Calculated properties

Within hybrid DFT (HSE06), monoclinic As5B6Sb (Cm) (biaxial ε_∥ = +1%, (001) plane) is found to have a longest As–X distance (X = first-shell neighbor) of 2.134 Å and a strain perpendicular to the (001) plane of -0.451 %.